Simulation summary

With r2SCAN+rVV10, we obtain for CsKSnTeSe<sub>2</sub> (P-1) a V<sub>zz</sub> at the Cs nucleus of -5.41 ×10²¹ V/m², an EFG asymmetry parameter η at the Cs site of 0.39, an abs(C<sub>Q</sub>) for Cs of 0.448 MHz, a Cs NQR frequency ν<sub>NQR</sub> (highest line) of 0.095 MHz, a V<sub>zz</sub> at the K nucleus of 0.66 ×10²¹ V/m² and an EFG asymmetry parameter η at the K site of 0.50.
With r2SCAN+U, we obtain for Ag<sub>2</sub>PuO<sub>4</sub> (Cmmm) a V<sub>zz</sub> at the Ag nucleus of -19.4 ×10²¹ V/m² and an EFG asymmetry parameter η at the Ag site of 0.22.